Calculations on Nb2Zr4B3C (C2) with HSE06 yield a density of electronic states g(E) within roughly 0.2 eV on either side of the Fermi level of 0.475 states/eV per atom.